{"formula": "AgAu12Zn3", "sg": "P4/mmm", "xc": "r2SCAN meta-GGA", "first-neighbor distance r(Au–Zn) [Å]": 2.82, "shortest Au–Au distance [Å]": 2.85, "first-neighbor distance r(Ag–Au) [Å]": 2.88}